{"compound": "Mg4Ag2Ga", "space_group": "R-3m", "method": "r2SCAN", "plasma energy ħω_p [eV]": 6.54, "root mean square (RMS) electron velocity on the Fermi surface [×10⁵ m/s]": 10.0, "resistivity–mean free path product (ρλ) [×10⁻¹⁶ Ω m²]": 12.0, "lowest plasma frequency ωp [eV]": 6.06, "maximum plasma energy ħω_p [eV]": 6.77, "resistivity–mean free path product along the best axis [×10⁻¹⁶ Ω m²]": 11.3}
{"compound": "CsSnMoF6", "space_group": "Imma", "method": "r²SCAN+U", "maximum integrated spin magnetization within an atomic sphere [μB]": 1.72, "energy change from the most favourable altermagnetic order to the most favourable competing order [meV per magnetic atom]": -0.4}
{"compound": "SrCaN4", "space_group": "C2", "method": "HSE06", "size of the largest magnetic moment inside any nitrogen atomic sphere [μB]": 0.30}
{"compound": "SrCuF4", "space_group": "Cmc2_1", "method": "r2SCAN", "energy above hull (E_hull) [meV atom⁻¹]": 42, "atomization energy per atom [eV atom⁻¹]": 4.55, "density [g/cc]": 4.61}
{"compound": "TiTa6Nb2", "space_group": "P-3m1", "method": "r2SCAN", "formation enthalpy [eV atom⁻¹]": 0.0}
{"compound": "Sc4Mg3Ni (101) surface", "space_group": "P4/mmm", "system": "half a plane of Mg termination above Sc and Mg", "method": "r2SCAN", "isotropic part of the surface stress tensor (positive for tension) [N/m]": 0.7}
{"compound": "zinc-blende InP", "space_group": "F-43m", "system": "defect pair of a H interstitial and a N atom occupying a P lattice site", "method": "r2SCAN", "pair binding energy (> 0 is attractive) for (N_P–H_i)^{+1} formed from N_P^{0} + H_i^{+1} [eV]": 1.11}
{"compound": "Ge2Te3", "space_group": "C2/m", "system": "(001) surface", "method": "r2SCAN", "surface energy γ [J/m2]": 0.0}
{"compound": "C10H14O3", "space_group": "P2_1", "method": "r²SCAN+rVV10", "stiffness matrix element C46 [GPa]": -2.0}
{"compound": "C8H2Cl4O4", "space_group": "C2/m", "system": "on the lattice of C8H2Br4O4", "method": "HSEsol", "theoretical electronic band gap [eV]": 4.6}
{"compound": "Ti3Ni2Cu", "space_group": "Cmmm", "method": "r2SCAN", "orbital-resolved DOS at EF for Ti 3d (eV⁻¹ per Ti atom)": 1.27, "orbital-resolved DOS at EF for Ni 3d (eV⁻¹ per Ni atom)": 0.65, "orbital-resolved DOS at EF for Cu 3d (eV⁻¹ per Cu atom)": 0.21}
{"compound": "Fe2Pd3Ni3", "space_group": "Pmmm", "method": "PBEsol", "remark": "without LO-TO splitting", "highest phonon wavenumber at q = 0 (without LO–TO splitting) [cm^-1]": 255}
{"compound": "inverse Heusler Fe2CoSi", "method": "r²SCAN+DMFT at 600 K with a fixed double counting, paramagnetic", "DMFT bandgap Eg in the PM phase [eV]": 0.0, "maximum DMFT instantaneous local moment √⟨m_z²⟩ [μB]": 2.61, "largest PM-state long-lived site magnetic moment along one axis calculated with DMFT [μB]": 2.30}
{"compound": "Sc4TiVNi6", "space_group": "C2/m", "method": "HSE06", "lowest zone-centre optic mode frequency (negative when imaginary) [cm^-1]": 33.44}
{"compound": "ZrAgZn", "space_group": "P-62m", "method": "PET-MAD-S 1.6 (machine-learned potential)", "bulk elastic modulus [GPa]": 109}
{"compound": "Ge2SeS", "space_group": "R3m", "system": "electrons", "method": "r²SCAN + SOC", "remark": "The undoped crystal's own electrons and holes change the coefficient by 10 μV/K or more up to 10¹⁹ per cm³ at 600 K and up to 10¹⁹ at 900 K, and the second set's often at heavier doping and lower temperature too. Those values hang on the gap, and on giving electrons and holes the same relaxation time. r2SCAN usually makes a gap too narrow. HSE06 gives these bands a gap of 0.64 eV", "maximum PF/τ at 300 K [×10¹⁰ W/(m K² s)]": 16, "maximum PF/τ at 600 K [×10¹⁰ W/(m K² s)]": 42, "maximum PF/τ at 900 K [×10¹⁰ W/(m K² s)]": 71}
{"compound": "YScIn2", "space_group": "P4/mmm", "method": "r2SCAN", "orbital-resolved DOS at EF for Y 4d (eV⁻¹ per Y atom)": 0.71, "orbital-resolved DOS at EF for Sc 3d (eV⁻¹ per Sc atom)": 1.03, "orbital-resolved DOS at EF for In 5s (eV⁻¹ per In atom)": 0.032, "orbital-resolved DOS at EF for In 5p (eV⁻¹ per In atom)": 0.24}
{"compound": "WMoSe4", "space_group": "P-6m2", "system": "Se on W's site", "method": "HSE06", "remark": "further charges may be stable", "trap level Et − Ev (0/-1) [eV]": 0.96, "trap depth Ec − Et (0/-1) [eV]": 0.46}
{"compound": "Ti3Ir2NiAl3", "space_group": "P-62m", "method": "LDA", "atomic volume [Å³/atom]": 14}
{"compound": "Ba7AgSb2O2", "space_group": "I4/mmm", "method": "r²SCAN+rVV10", "number of electrons in occupied 5p states per Ba atom": 5.9, "barycentre of the filled part of the Ba 5p band referenced to the Fermi energy [eV]": -14.51, "number of electrons in occupied 4d states per Ag atom": 9.9, "barycentre of the filled part of the Ag 4d band referenced to the Fermi energy [eV]": -4.45, "number of electrons in occupied 5s states per Sb atom": 1.8, "barycentre of the filled part of the Sb 5s band referenced to the Fermi energy [eV]": -9.01}
{"compound": "La7B", "space_group": "P6_3/mmc", "method": "r2SCAN", "density [g/cc]": 5.72, "atomization energy per atom [eV atom⁻¹]": 4.16, "total density of states (TDOS) at EF [per eV per atom]": 1.00}
{"compound": "LaMnN2", "space_group": "Pmmn", "system": "calculated at 300 K", "method": "r2SCAN", "lattice thermal conductivity along the a axis [W/m·K]": 6.7, "b-axis lattice thermal conductivity [W/m·K]": 12, "c-axis lattice thermal conductivity [W/m·K]": 6.2}
{"compound": "Hf2CoSb", "space_group": "P21/m", "method": "r2SCAN", "formation enthalpy [eV atom⁻¹]": -0.5}
{"compound": "Ca2Sc2Sn2O", "space_group": "I4/mmm", "method": "r2SCAN", "⟨ε2^inter⟩ (800–2500 nm)": 14}
{"compound": "MnAlSn", "space_group": "P4/nmm", "system": "spins 90° spiral", "method": "LDA", "maximum atom-resolved spin moment [μB]": 1.517, "energy difference ΔE with respect to the FM-initialised solution [meV per Mn atom]": 63.54}
{"compound": "HgCu4", "space_group": "I4/m", "system": "uniaxially strained by +2% along [110], zero transverse strain", "method": "r2SCAN", "electronic DOS in a window of about ±0.2 eV centered on the Fermi energy [states/eV per atom]": 0.276, "strain energy [meV atom⁻¹]": 2.683, "uniaxial stress σ (positive in tension) [GPa]": 3.131}
{"compound": "Y6TeO12", "space_group": "R-3", "system": "(11-20) surface, ending in Y over O", "method": "r2SCAN", "out-of-plane displacement of outer yttrium atoms (positive away from the slab centre) [angstrom]": -0.25}
{"compound": "YMg4Ga2", "space_group": "Cmmm", "method": "r2SCAN", "theoretical electronic band gap [eV]": 0.0}
{"compound": "Li4Cu3AcF12", "space_group": "Im-3", "method": "r²SCAN+U", "average Li Bader charge [e]": 0.91, "average Cu Bader charge [e]": 1.22, "average Ac Bader charge [e]": 2.47, "average F Bader charge [e]": -0.81}
{"compound": "TaNb2VSe8", "space_group": "R3m", "method": "r²SCAN + SOC", "tantalum orbital moment m_orb for S ∥ c [μB]": -0.028, "vanadium orbital moment m_orb for S ∥ c [μB]": -0.011, "V orbital moment for magnetization along the a axis [μB]": -0.003}
{"compound": "NbPdGe", "space_group": "Pnma", "method": "r2SCAN", "electric field gradient Vzz at Nb [×10²¹ V/m²]": -2.27, "asymmetry parameter of the electric field gradient at Nb": 0.59, "abs(CQ) for Nb [MHz]": 17.6, "highest nuclear quadrupole resonance frequency of niobium [MHz]": 2.84, "electric field gradient Vzz at Pd [×10²¹ V/m²]": -1.56, "asymmetry parameter of the electric field gradient at Pd": 0.72}
{"compound": "Chevrel LiMo6Se8", "method": "r2SCAN", "ρλ figure of merit along the worst transport axis [×10⁻¹⁶ Ω m²]": 47.4}